Calculated properties

formula  space group  method  result
vanadium(IV) oxide (VO₂)  P4/mnc  r²SCAN+U  unit-cell volume (24 atoms) 272.4 Å³
L10 manganese aluminum  -  DFT-r2SCAN  unit-cell volume 27.78 Å³; number of formula units Z 1; volume per atom 13.89 Å³